{"formula": "Ba2B4Se13", "sg": "P21/c, #14", "xc": "HSE", "magnetic moment per formula unit [μB]": 0.00}
{"formula": "La2NiPtO6", "sg": "P21/c, #14", "xc": "HSE", "magnetic moment per formula unit [μB]": 0.00}
{"formula": "Cs3FeO4", "sg": "I4/mmm, #139", "xc": "LDA", "remark": "another spin order may be lower", "magnetic moment per formula unit [μB]": 4.76}
{"formula": "MgGa2As3H3Se", "sg": "Cmc21, #36", "xc": "r²SCAN", "magnetic moment per formula unit [μB]": 0.00}
{"formula": "HfVN2", "sg": "P4/mmm, #123", "xc": "WC", "remark": "doubtful; another spin order may be lower", "magnetic moment per formula unit [μB]": 0.94}
{"formula": "Na2CuCl2F2", "sg": "I4/mmm", "xc": "r2SCAN+rVV10", "remark": "the magnetic order is undecided", "magnetic moment per formula unit [μB]": 1.00}
{"formula": "Os2TiSi", "sg": "Fm-3m, #225", "xc": "GGA-PBE", "magnetic moment per formula unit [μB]": 0.00}
{"formula": "CsMgMoF6", "sg": "Imma, #74", "xc": "r2SCAN+U", "magnetic moment per formula unit [μB]": 3.00}
{"formula": "CaEuSn4", "sg": "P2/m, #10", "xc": "r²SCAN", "remark": "another spin order may be lower", "magnetic moment per formula unit [μB]": 7.02}
{"formula": "NbTe (niobium monotelluride)", "sg": "Pmmn, #59", "xc": "r2SCAN+rVV10", "magnetic moment per formula unit [μB]": 0.00}
{"formula": "Nb2WMoO8", "sg": "C2/m", "xc": "HSE", "remark": "another spin order may be lower", "magnetic moment per formula unit [μB]": 1.50}
{"formula": "Al3AsS3", "sg": "Cmc21, #36", "xc": "r²SCAN", "magnetic moment per formula unit [μB]": 0.00}